Formula; Space group; Theory; Result; observed
LaCuAgSi₂; I-4m2, tetragonal; r2SCAN; "G 64.0 GPa; elastic modulus 160 GPa; Poisson coefficient 0.25; crystallographic density Dx 6.60 g/cm^3; modulus of hydrostatic compression 105 GPa; elastic anisotropy index Aᵁ 0.19"; -
Y₂MgZn₄Al₃; P-4m2, tetragonal; r2SCAN; "G 44.2 GPa; elastic modulus 111 GPa; Poisson coefficient 0.26; crystallographic density Dx 4.78 g/cm^3; modulus of hydrostatic compression 76.9 GPa; elastic anisotropy index Aᵁ 0.27"; -
K₂Th₃As₃S₂; I4/mmm, tetragonal; r2SCAN+rVV10; "G 28 GPa; elastic modulus 74 GPa"; -
Ba₃MgAg₂; P4/mmm, tetragonal; r2SCAN; "G 11.7 GPa; elastic modulus 29.8 GPa; Poisson coefficient 0.27; crystallographic density Dx 4.95 g/cm^3; modulus of hydrostatic compression 22.0 GPa; elastic anisotropy index Aᵁ 0.14"; -
ErPdPb; P-62m, hexagonal; r2SCAN; "G 41.6 GPa; elastic modulus 109 GPa; Poisson coefficient 0.31; crystallographic density Dx 12.1 g/cm^3; modulus of hydrostatic compression 95.0 GPa; elastic anisotropy index Aᵁ 0.51"; -
FeSn₂(CN)₆; P-3, trigonal; r2SCAN+rVV10; "G 17.5 GPa; elastic modulus 42.1 GPa; Poisson coefficient 0.20; crystallographic density Dx 3.25 g/cm^3; modulus of hydrostatic compression 21.8 GPa; elastic anisotropy index Aᵁ 3.3"; -
V₃Mo₈; C2/m, monoclinic; r2SCAN; "G 107 GPa; elastic modulus 281 GPa; Poisson coefficient 0.32; crystallographic density Dx 9.31 g/cm^3; modulus of hydrostatic compression 254 GPa; elastic anisotropy index Aᵁ 0.44"; -
Ho3CuGeS7; P63; r2SCAN; "G 33.4 GPa; elastic modulus 85.9 GPa; Poisson coefficient 0.29; crystallographic density Dx 5.87 g/cm^3; modulus of hydrostatic compression 63.5 GPa; elastic anisotropy index Aᵁ 1.5"; -
double perovskite Ca₂InTaO₆; -; r2SCAN; "G 84.7 GPa; elastic modulus 217 GPa; Poisson coefficient 0.28; crystallographic density Dx 6.28 g/cm^3; modulus of hydrostatic compression 164 GPa; elastic anisotropy index Aᵁ 0.06"; -
Na₂Cd₁₂Se₂S₁₃; P1, triclinic; r2SCAN+rVV10; "G 15 GPa; elastic modulus 42 GPa"; -
CuMg₂AlSe₄; Pmn2₁, orthorhombic; r2SCAN+rVV10; "G 21 GPa; elastic modulus 56 GPa"; -
Ba₂SiN₂; Cmce, orthorhombic; r2SCAN; "G 20.2 GPa; elastic modulus 53.9 GPa; Poisson coefficient 0.33; crystallographic density Dx 5.05 g/cm^3; modulus of hydrostatic compression 50.4 GPa; elastic anisotropy index Aᵁ 1.5"; -
LaZn₃Al; I4mm, tetragonal; r2SCAN; "G 45.9 GPa; elastic modulus 115 GPa; Poisson coefficient 0.25; crystallographic density Dx 6.09 g/cm^3; modulus of hydrostatic compression 76.0 GPa; elastic anisotropy index Aᵁ 0.34"; -
Ti₃NbGa₂N₂; P3m1, trigonal; r2SCAN; "G 114 GPa; elastic modulus 281 GPa; Poisson coefficient 0.24; crystallographic density Dx 6.37 g/cm^3; modulus of hydrostatic compression 179 GPa; elastic anisotropy index Aᵁ 0.09"; -
Na₃AuO; Pm-3m, cubic; r2SCAN; "G 23 GPa; elastic modulus 58 GPa"; -
Sc₂Pd₃Si₂; Pbam, orthorhombic; r2SCAN; "G 77.1 GPa; elastic modulus 197 GPa; Poisson coefficient 0.28; crystallographic density Dx 6.85 g/cm^3; modulus of hydrostatic compression 147 GPa; elastic anisotropy index Aᵁ 0.20"; -
BaPt; P6₃/mmc, hexagonal; r2SCAN; "G 19.0 GPa; elastic modulus 51.0 GPa; Poisson coefficient 0.34; crystallographic density Dx 9.05 g/cm^3; modulus of hydrostatic compression 53.8 GPa; elastic anisotropy index Aᵁ 0.46"; -
In₃Se₂S₂; C2/m, monoclinic; r2SCAN+rVV10; "G 15.2 GPa; elastic modulus 40.5 GPa; Poisson coefficient 0.34; crystallographic density Dx 4.85 g/cm^3; modulus of hydrostatic compression 40.7 GPa; elastic anisotropy index Aᵁ 2.4"; -
Ba₅Si₆; Cmmm, orthorhombic; r2SCAN; "G 23.5 GPa; elastic modulus 59.0 GPa; Poisson coefficient 0.25; crystallographic density Dx 4.35 g/cm^3; modulus of hydrostatic compression 40.0 GPa; elastic anisotropy index Aᵁ 1.3"; -
YSbSe; I4/mmm; r2SCAN+rVV10; "G 45.1 GPa; elastic modulus 113 GPa; Poisson coefficient 0.25; crystallographic density Dx 6.37 g/cm^3; modulus of hydrostatic compression 75.4 GPa; elastic anisotropy index Aᵁ 0.61"; -
Pd3CuSb8; R-3; r2SCAN; "G 35.4 GPa; elastic modulus 93.9 GPa; Poisson coefficient 0.32; crystallographic density Dx 8.17 g/cm^3; modulus of hydrostatic compression 89.1 GPa; elastic anisotropy index Aᵁ 0.69"; -
Ti₄NiCd₄; I4/mmm, tetragonal; r2SCAN; "G 28 GPa; elastic modulus 75 GPa"; -
Au₈Zn₂Ga; C2/m, monoclinic; r2SCAN; "G 19.2 GPa; elastic modulus 54.7 GPa; Poisson coefficient 0.43; crystallographic density Dx 15.8 g/cm^3; modulus of hydrostatic compression 117 GPa; elastic anisotropy index Aᵁ 2.5"; -
Y₃NbO₇; Imma, orthorhombic; r2SCAN; "G 89 GPa; elastic modulus 224 GPa"; Y3NbO7 (Fm-3m): Young's modulus 236 GPa
Cr₃O₄; I4₁/amd, tetragonal; r2SCAN+U; "G 72.4 GPa; elastic modulus 190 GPa; Poisson coefficient 0.31; crystallographic density Dx 5.02 g/cm^3; modulus of hydrostatic compression 154 GPa; elastic anisotropy index Aᵁ 0.57"; -
Y₆Fe₂Ga; Immm, orthorhombic; r2SCAN; "G 29 GPa; elastic modulus 74 GPa"; -
TaV₃Se₈; R-3m, rhombohedral; r2SCAN+rVV10; "G 17.4 GPa; elastic modulus 44.8 GPa; Poisson coefficient 0.29; crystallographic density Dx 6.13 g/cm^3; modulus of hydrostatic compression 32.1 GPa; elastic anisotropy index Aᵁ 2.4"; -
NiHg4As4P6; F-43m; r2SCAN+rVV10; "G 40 GPa; elastic modulus 103 GPa"; -
Ag2MgGaSe4; I-4; r2SCAN+rVV10; "G 9.6 GPa; elastic modulus 27.3 GPa; Poisson coefficient 0.42; crystallographic density Dx 5.15 g/cm^3; modulus of hydrostatic compression 55.7 GPa; elastic anisotropy index Aᵁ 1.7"; -
ErBO₃; C2/c, monoclinic; r2SCAN; "G 110 GPa; elastic modulus 276 GPa; Poisson coefficient 0.26; crystallographic density Dx 7.10 g/cm^3; modulus of hydrostatic compression 186 GPa; elastic anisotropy index Aᵁ 0.22"; -
SrGdMnGaO₆; P2₁, monoclinic; r2SCAN+U; "G 96 GPa; elastic modulus 246 GPa"; -
C₆H₆O₈N₄; P-1, triclinic; r2SCAN+rVV10; "G 11 GPa; elastic modulus 27 GPa"; -